HSE12s gives WVB4 (Pmma, No. 51) a volume of the conventional unit cell of 97.43 Å³ and a number of formula units Z of 2. DFT-HSE06 predicts that AuYSTe (R-3m, No. 166) has a volume of the conventional unit cell (hexagonal axes) of 608.5 Å³ and a number of atoms in the cell of 24. DFT (LDA) predicts that B1 ScN has a volume of the conventional unit cell of 87.00 Å³, a number of atoms in the cell of 8 and a volume per atom of 10.87 Å³. r²SCAN+rVV10 predicts that SnTlF3 (Cm, No. 8) has a volume of the conventional unit cell of 372.6 Å³, a number of formula units Z of 4 and a volume per atom of 18.63 Å³.